First-principles data

the SrZrO3–Pb0.5Ba0.5SnO3 heterointerface on SrZrO3(001) was studied in a dielectric-dependent hybrid + spin-orbit coupling, where its band offset VBM(first layer) − VBM(second layer) equals -0.366 eV, its calculated energy gap of the first layer equals 5.925 eV and its calculated energy gap of the second layer equals 3.018 eV.

KTaO3/BaTiO3 on SrTiO3(001) was studied in a dielectric-dependent hybrid + spin-orbit coupling, where its band offset VBM(first layer) − VBM(second layer) equals -0.541 eV, its calculated energy gap of the first layer equals 3.854 eV and its calculated energy gap of the second layer equals 3.203 eV.

Within HSE06 + spin-orbit coupling, the Ge0.96875Si0.03125–GaAs0.375P0.375Sb0.25 heterointerface on Ge(110) is found to have a band offset VBM(first layer) − VBM(second layer) of 0.364 eV, a calculated energy gap of the first layer of 0.724 eV and a calculated energy gap of the second layer of 1.331 eV.

Within HSE06 + spin-orbit coupling, the Ga0.0625Al0.9375N–GaN heterointerface on Al0.6875Ga0.3125N(0001) (remark: this method failed a lab check: barrier for holes) is found to have a band offset VBM(first layer) − VBM(second layer) of -0.732 eV.

Within a dielectric-dependent hybrid + spin-orbit coupling, the AgTaO3–Ba0.5Sr0.5Sn0.75Ge0.25O3 heterointerface on PrScO3(001) is found to have a band offset VBM(first layer) − VBM(second layer) of 0.805 eV, a calculated energy gap of the first layer of 3.173 eV and a calculated energy gap of the second layer of 3.183 eV.

the Sn0.125Ge0.875–Sn0.09375Si0.90625 heterointerface on Ge0.96875Sn0.03125(001) was studied in HSE06 + spin-orbit coupling, where its band offset VBM(first layer) − VBM(second layer) equals 0.611 eV and its calculated energy gap of the second layer equals 0.482 eV.

Within HSE06 + spin-orbit coupling, Al0.375Ga0.625N/AlN on AlN(0001) (remark: this method failed a lab check: barrier for holes) is found to have a band offset VBM(first layer) − VBM(second layer) of 0.536 eV.

Within a dielectric-dependent hybrid + spin-orbit coupling, the SrGeO3–Bi0.5La0.5AlO3 heterointerface on Bi0.5La0.5AlO3(001) is found to have a band offset VBM(first layer) − VBM(second layer) of -0.468 eV, a calculated energy gap of the first layer of 2.65 eV and a calculated energy gap of the second layer of 4.17 eV.